Calculated properties

We ran r²SCAN on RuTmPO in P4/nmm and found that its depth of absorption at 30.4 nm by TDDFT is 9.8 nm, its depth of absorption at 58.4 nm by TDDFT is 10.7 nm, its reflectance at 30.4 nm by TDDFT is 3.4 % and its reflectance at 58.4 nm by TDDFT is 9.76 %.
We ran r²SCAN on FeSiB in C2/m and found that its depth of absorption at 30.4 nm by TDDFT is 38.8 nm, its depth of absorption at 58.4 nm by TDDFT is 9.0 nm, its reflectance at 30.4 nm by TDDFT is 0.70 % and its reflectance at 58.4 nm by TDDFT is 31.5 %.